Calculated properties

With r²SCAN, we obtain for MgHf₄TiNi₆ (space group Imm2, orthorhombic) (-0.5% biaxial strain in the (001) plane) a maximum first-shell bond length around nickel of 3.182 Å and an out-of-plane strain normal to (001) of 0.595 %.